First-principles data

At the DFT (r2SCAN) level, tetragonal LaRuAsF (P4/nmm) shows a cell volume (8 atoms) of 143.4 Å³. According to r²SCAN+rVV10, rocksalt zirconium monoxide (Fm-3m) has a cell volume (Z = 4) of 94.96 Å³ and a volume per atom of 11.87 Å³. At the r²SCAN+U level, hexagonal rubidium magnesium chloride (P6_3/mmc) shows a cell volume (Z = 2) of 267.1 Å³ and a volume per atom of 26.71 Å³. According to r²SCAN+rVV10, orthorhombic YRh3Si2 (Cmmm) has a cell volume (Z = 4) of 374.6 Å³. According to DFT (PBEsol), trigonal RuAl5 (P-3m1) has a cell volume of 92.65 Å³ and a number of formula units Z of 1. At the MACE-MPA-0 (machine-learned potential) level, LiTlS (P3m1) shows a cell volume (Z = 1) of 74.50 Å³ and a volume per atom of 24.83 Å³. According to rev-vdW-DF2, 2H-WSe2 (P63/mmc) has a cell volume of 123.8 Å³, a number of atoms in the cell of 6 and a volume per atom of 20.63 Å³. According to PET-OMAD-S (machine-learned potential), GaAl2As3 (Cc) has a cell volume of 548.6 Å³ and a number of atoms in the cell of 24.